Simulation summary

66.7Ta2O5-21.7TiO2-11.7SiO2 glass (mol%) was studied in r2SCAN+rVV10 (remark: a learned potential made the glass), where its constant-volume specific heat (harmonic approximation, 500 K) equals 0.386 J g⁻¹ K⁻¹ and its constant-volume specific heat (harmonic approximation, 600 K) equals 0.401 J g⁻¹ K⁻¹.
46.2SiO2-18.3La2O3-35.5ZrO2 glass (mol%) was studied in r2SCAN+rVV10 (remark: a learned potential made the glass), where its constant-volume specific heat (harmonic approximation, 100 K) equals 0.195 J g⁻¹ K⁻¹, its constant-volume specific heat (harmonic approximation, 150 K) equals 0.288 J g⁻¹ K⁻¹, its constant-volume specific heat (harmonic approximation, 200 K) equals 0.359 J g⁻¹ K⁻¹, its constant-volume specific heat (harmonic approximation, 250 K) equals 0.414 J g⁻¹ K⁻¹, its constant-volume specific heat (harmonic approximation, 300 K) equals 0.456 J g⁻¹ K⁻¹ and its constant-volume specific heat (harmonic approximation, 400 K) equals 0.514 J g⁻¹ K⁻¹.